First-principles data

CaPb3S3Te in Pm-3m, No. 221 | r²SCAN | total spin moment per formula unit 0.00 μB
KTiO2 in R-3m | PBE | total spin moment 0.00 μB/formula unit